K2Li2SeS [P4mm] by r2SCAN shifted to the HSE06 gap → refractive index at long wavelengths 1.93, electronic permittivity 3.72, refractive index at 589 nm 2.00, birefringence at long wavelengths 0.015, birefringence at 589 nm 0.020, Abbe number 19
SnTa2O6 [C2/c], Ta on Sn's site by hybrid DFT (HSE06) (remark: further charges may be stable) → transition level above valence band (+3/+2) 1.28 eV, transition level below conduction band (+3/+2) 1.75 eV, transition level above valence band (+2/+1) 2.27 eV, transition level below conduction band (+2/+1) 0.77 eV
LaYRhPd [Amm2] by HISS → density of states within about 0.2 eV of the Fermi level 0.533 states/eV per atom, mean Fermi velocity 4.904 10⁵ m/s
Ca3Fe2Te2O12 [I41/acd], (101) surface by DFT (r2SCAN) → surface energy 1.1 J/m²